compound; space group; method; C_abs/V of a small sphere in water (400–700 nm) [μm²/μm³]; C_abs/V of a small sphere in water (700–1350 nm) [μm²/μm³]
Ca2AuSn3; Fmmm, orthorhombic; r²SCAN; 14; 6.1